r²SCAN run on BaPt3Ag2 (P6/mmm) finished: electronic DOS at the Fermi energy = 0.30 per eV per atom
r²SCAN run on intermetallic Ir3ZnAl2 (P4/mmm) finished: electronic DOS at the Fermi energy = 0.16 per eV per atom
r²SCAN run on intermetallic PrMg2Cu9 (P63/mmc) finished: electronic DOS at the Fermi energy = 0.37 per eV per atom
r2SCAN+U run on MnIrO4 (manganese iridium oxide) (Cmmm) finished: electronic DOS at the Fermi energy = 0.21 per eV per atom
r²SCAN run on PbBi6O12 (lead bismuth oxide) (R-3) finished: electronic DOS at the Fermi energy = 0.47 per eV per atom
r²SCAN run on SrCaNi2P2 (strontium calcium nickel phosphide) (P-3m1) finished: electronic DOS at the Fermi energy = 0.66 per eV per atom
r²SCAN run on intermetallic MnCuAu4 (C2/m) finished: electronic DOS at the Fermi energy = 0.35 per eV per atom
r²SCAN run on intermetallic LiPdAl2 (Fm-3m) finished: electronic DOS at the Fermi energy = 0.22 per eV per atom
r²SCAN run on FeRhPt14 (Amm2) finished: electronic DOS at the Fermi energy = 1.22 per eV per atom
r²SCAN run on intermetallic Y3Pd3Ga8 (Immm) finished: electronic DOS at the Fermi energy = 0.37 per eV per atom
r²SCAN run on intermetallic Y2RhAu (P4/mmm) finished: electronic DOS at the Fermi energy = 0.55 per eV per atom
r²SCAN run on intermetallic PtAgZn2 (Pmmm) finished: electronic DOS at the Fermi energy = 0.28 per eV per atom